Simulation summary

r²SCAN gives Nb<sub>2</sub>CSe (P6<sub>3</sub>/mmc, #194) a unit cell volume (8 atoms) of 119.5 Å³. HSE06 gives BaSnSi₅N₈ (Pmn2₁) a unit cell volume (30 atoms) of 372.6 Å³. r2SCAN+rVV10 gives Mo<sub>2</sub>Te<sub>3</sub> (C2/m, #12) a unit cell volume (20 atoms) of 502.6 Å³. GFN1-xTB (tight binding) gives ordered In<sub>0.8</sub>Al<sub>0.2</sub>P (I-4m2, #119) a unit cell volume (20 atoms) of 507.5 Å³. r²SCAN predicts that MgIn2HfO6 (R-3) has a unit cell volume (hexagonal axes) of 371.0 Å³ and a number of atoms in the cell of 30. AM05 gives InGaPBi (P3m1, #156) a unit cell volume (4 atoms) of 115.5 Å³ and a volume per atom of 28.89 Å³. PET-OMAD-S (machine-learned potential) predicts that InGa<sub>3</sub>P<sub>4</sub> (R3m, #160) has a unit cell volume (hexagonal axes) of 513.7 Å³ and a number of formula units Z of 3. r2SCAN+U gives Ni<sub>3</sub>(OH)<sub>2</sub>F<sub>4</sub> (Pmn2<sub>1</sub>, #31) a unit cell volume (22 atoms) of 204.4 Å³ and a volume per atom of 9.290 Å³. MACE-MPA-0 (machine-learned potential) gives MnCoRuSn (Pmmm) a unit cell volume of 58.03 Å³ and a number of atoms in the cell of 4. AM05+SOC gives BaMg<sub>2</sub>H<sub>6</sub> (P4/mmm, #123) a unit cell volume (Z = 1) of 123.4 Å³ and a volume per atom of 13.71 Å³. r²SCAN predicts that SrNi<sub>4</sub>Si<sub>2</sub> (I4/mcm, #140) has a unit cell volume of 391.4 Å³ and a number of atoms in the cell of 28. SevenNet-l3i5+D3(BJ) (machine-learned potential) predicts that Cs2Rb2Li2BiSb (Pm) (remark: doubtful: it relaxed to a cell whose proportions differ from the given one's by over 8%) has a unit cell volume of 322.4 Å³, a number of formula units Z of 1 and a volume per atom of 40.30 Å³. r²SCAN predicts that MgGa (Pmma, #51) has a unit cell volume of 222.2 Å³ and a number of atoms in the cell of 12. r²SCAN predicts that YNiGe<sub>2</sub> (Cmcm, #63) has a unit cell volume of 281.1 Å³, a number of formula units Z of 4 and a volume per atom of 17.57 Å³. HSE06 gives zinc diarsenide (Pna2<sub>1</sub>, #33) a unit cell volume (Z = 4) of 284.4 Å³ and a volume per atom of 23.70 Å³. r2SCAN+rVV10 gives CuZnMnVSe4 (I-4) a unit cell volume of 362.9 Å³ and a number of atoms in the cell of 16. PET-MAD-S 1.6 (machine-learned potential) gives gallium antimonide a unit cell volume of 231.2 Å³ and a number of atoms in the cell of 8. r2SCAN+rVV10 predicts that Ru<sub>3</sub>S<sub>5</sub>F<sub>2</sub> (R-3, #148) has a unit cell volume (hexagonal axes) of 3427 Å³ and a number of formula units Z of 24. r2SCAN+D3(BJ) gives ZnIrF6 (R-3) a unit cell volume (hexagonal axes, Z = 3) of 292.5 Å³. r2SCAN+rVV10 predicts that Sc2Mg2Zn (I4/mmm) has a unit cell volume of 211.1 Å³ and a number of formula units Z of 2. r²SCAN gives lithium metaborate (P2<sub>1</sub>/c, #14) a unit cell volume of 148.2 Å³ and a number of formula units Z of 4. MS-PBEl predicts that MgCd<sub>3</sub>Te<sub>4</sub> (Amm2, #38) has a unit cell volume of 564.6 Å³ and a number of formula units Z of 2. PBEsol gives Pb5Sb (R32) a unit cell volume (hexagonal axes, 18 atoms) of 528.6 Å³. r2SCAN+rVV10 predicts that BaPdBi (P-6m2, #187) has a unit cell volume (3 atoms) of 93.30 Å³. optB86b-vdW predicts that tetradymite-type Bi<sub>2</sub>TeSe<sub>2</sub> has a unit cell volume (hexagonal axes, 15 atoms) of 462.1 Å³. r2SCAN+U+rVV10 gives molybdenum tetrafluoride (I4/m, #87) a unit cell volume of 534.4 Å³ and a number of formula units Z of 8. r2SCAN+rVV10 gives CaCuSb (P6<sub>3</sub>/mmc, #194) a unit cell volume of 137.9 Å³ and a number of formula units Z of 2. PBE+U predicts that EuNi10P2 (P4/nmm) has a unit cell volume (Z = 2) of 312.3 Å³. MACE-MPA-0+D3(BJ) (machine-learned potential) predicts that cadmium antimonide (Pbca, #61) has a unit cell volume of 460.5 Å³ and a number of atoms in the cell of 16. WC predicts that LiSbSe<sub>2</sub> (R-3m, #166) has a unit cell volume (hexagonal axes) of 273.7 Å³ and a number of atoms in the cell of 12. EAM (force field) gives Ti6MoW3Al2 (I4mm) (remark: doubtful: it relaxed to a cell whose proportions differ from the given one's by over 8%) a unit cell volume of 407.7 Å³ and a number of formula units Z of 2. MS-PBEl gives MgCu<sub>2</sub>SnTe<sub>4</sub> (P-42m, #111) a unit cell volume (Z = 1) of 240.7 Å³ and a volume per atom of 30.09 Å³.